Computed values

Ta2W3Si10 (I4/mmm), gap: HSE06, wavelength: 365, period: 100, width: 28, height: 150 by r2SCAN, with independent particles => film's refractive index n at 365 nm 4.08, film's extinction coefficient k at 365 nm 2.43